Calculated properties

AM05 run on RuIrSi2 (ruthenium iridium silicide) in P4/mmm finished: volume of the conventional unit cell (4 atoms) = 50.77 Å³
vdW-DF-cx run on SrVAs2 (strontium vanadium arsenide) in P2_1/c finished: volume of the conventional unit cell = 422.3 Å³, number of atoms in the cell = 16
revPBE+D3 run on wittichenite (Cu3BiS3) (remark: it relaxed far from the starting structure) finished: unit cell volume = 472.1 Å³, number of atoms in the cell = 28
DFT-PBEsol run on TiHfLaKO6 in F-43m finished: cell volume V = 509.8 Å³, number of formula units Z = 4
PET-OMat-S (machine-learned potential) run on VPd3Se4 (vanadium palladium selenide) in P-43m finished: volume of the conventional unit cell (8 atoms) = 206.4 Å³, volume per atom = 25.79 Å³
SCAN0 run on Cs2BaSrTe2F2 in P4mm finished: volume of the conventional unit cell = 262.3 Å³, number of atoms in the cell = 8
DFT (r2SCAN) run on intermetallic Mn2CoRh in Immm finished: unit-cell volume (Z = 2) = 104.8 Å³
DFT (r2SCAN) run on N3H20Si4Cl3 in P2 finished: cell volume V (Z = 1) = 346.2 Å³
DFT-PBEsol run on Ga2Sn4BiAs (gallium tin bismuth arsenide) in C2 finished: conventional cell volume (Z = 2) = 498.2 Å³, volume per atom = 31.14 Å³
PET-OMat-S (machine-learned potential) run on MgTiSe3 in R-3 finished: unit cell volume (hexagonal axes, 30 atoms) = 677.7 Å³, volume per atom = 22.59 Å³
DFT (r2SCAN) run on intermetallic PtPdAgGa in P4mm finished: cell volume V = 61.16 Å³, number of formula units Z = 1
r2SCAN+U run on Li2NiMnO4 in P2 finished: unit cell volume (16 atoms) = 135.0 Å³